{"formula": "Sb4SiTe7", "sg": "#164", "xc": "r²SCAN+D4", "magnetic moment per formula unit [μB]": 0.00}
{"formula": "SrLaPSe", "sg": "P4/mmm", "xc": "DFT-HSE06", "magnetic moment per formula unit [μB]": 0.00}